At the revPBE0 level, RbScMnCl6 in P312 shows a volume of the conventional unit cell of 289.7 Å³ and a number of atoms in the cell of 9. According to DFT (PBE), the lithium scandium tantalum sulfide Li2ScTaS4 in P2/m has a unit cell volume of 135.2 Å³ and a number of atoms in the cell of 8. At the r2SCAN meta-GGA level, Ga7MnCuAg7O8S8 in P1 shows a volume of the unit cell of 588.5 Å³, a number of formula units Z of 1 and a volume per atom of 18.39 Å³. According to r2SCAN meta-GGA, the bismuth tantalum sulfide Bi2Ta3S6 in P6_3/mcm has a cell volume V of 499.4 Å³ and a number of formula units Z of 2. At the DFT (PBE) level, RbAsF6 in R-3 shows a unit cell volume (hexagonal axes) of 431.9 Å³, a number of formula units Z of 3 and a volume per atom of 18.00 Å³. At the DFT (PBEsol) level, the potassium magnesium cadmium arsenide KMg2Cd2As3 in R-3m shows a cell volume V (hexagonal axes, 24 atoms) of 602.5 Å³. At the r2SCAN meta-GGA level, the lanthanum nickel scandium selenide La2NiScSe5 in Cmc2_1 shows a unit cell volume of 852.5 Å³ and a number of formula units Z of 4. According to r2SCAN meta-GGA, Mg4K2Cs2SbAs3 in I4mm has a volume of the conventional unit cell of 742.6 Å³ and a number of formula units Z of 2. At the r2SCAN+rVV10 level, the rubidium sodium cadmium chloride RbNaCd2Cl6 in C2/c shows a unit cell volume of 1223 Å³ and a number of formula units Z of 4. At the SOGGA level, the strontium calcium selenide Sr2CaSe3 in P-3m1 shows a unit cell volume of 168.5 Å³, a number of atoms in the cell of 6 and a volume per atom of 28.08 Å³. At the r2SCAN meta-GGA level, TlPdTc2O8 in P-1 shows a unit cell volume of 201.7 Å³ and a number of formula units Z of 1. At the AM05 level, the hafnium indium nitride Hf2In2N in R-3m shows a unit-cell volume (hexagonal axes) of 272.5 Å³ and a number of formula units Z of 3. According to PET-OMAD-S (machine-learned potential), the rhenium gallium carbide Re2GaC in C2/m has a unit cell volume of 197.3 Å³ and a number of atoms in the cell of 16. At the GFN1-xTB (tight binding) level, B2NAs in P-4m2 shows a unit-cell volume of 38.25 Å³ and a number of formula units Z of 1. According to vdW-DF-cx, the calcium cadmium tin sulfide Ca2CdSnS4 in Pmmm has a unit cell volume of 178.6 Å³ and a number of atoms in the cell of 8. At the DFT (PBEsol) level, the strontium calcium hafnium oxide Sr3Ca3HfO8 in C2/m shows a cell volume (Z = 2) of 471.2 Å³.